{"compound": "IrZnIn", "space_group": "Pmmm", "method": "r2SCAN", "mean Bader charge (Ir) [e]": -1.06, "mean Bader charge (Zn) [e]": 0.42, "mean Bader charge (In) [e]": 0.64}
{"compound": "Cs2TlGeCl5", "space_group": "Cmc21", "method": "r²SCAN+rVV10", "mean Bader charge (Cs) [e]": 0.86, "mean Bader charge (Tl) [e]": 0.72, "mean Bader charge (Ge) [e]": 1.15, "mean Bader charge (Cl) [e]": -0.72}